First-principles data

Formula, Space group, Case, observed, Functional, Result
orthorhombic LiMnO2 (lithium manganese(III) oxide), "Pmmn, No. 59", -, density 4.2 g/cm³ (orthorhombic), r²SCAN, density 4.27 g/cm³; energy above competing phases -28 meV/atom; cohesive energy 4.82 eV/atom
Sr2PbB6S12, Cc, -, -, HSE, calculated least direct gap 3.17 eV; calculated band gap with spin-orbit coupling 2.84 eV
RhCuAl2, Fm-3m, -, -, PET-OMat-S (machine-learned potential), bulk modulus 152 GPa
hexagonal zinc sulphide, -, -, "band gap 3.91 eV (2H, 2 K, gap at Gamma)", rSCAN, calculated band gap 2.8 eV
RbBeP, P63/mmc, -, -, r2SCAN+rVV10, shear modulus 36.7 GPa; Young's modulus 87.8 GPa
orthorhombic CsAc2CuS4, "Cmcm, No. 63", -, -, r²SCAN, density 5.48 g/cm³; energy above competing phases 2 meV/atom; cohesive energy 4.86 eV/atom
monoclinic Na4CuMn5O10, "C2/m, No. 12", -, -, r²SCAN, density 4.51 g/cm³; energy above competing phases 50 meV/atom; cohesive energy 4.55 eV/atom
Rb, Im-3m, at 6 GPa, Rb (Im-3m) at ambient pressure: bulk modulus 3.06 GPa, PET-OMAD-S (machine-learned potential), bulk modulus 20 GPa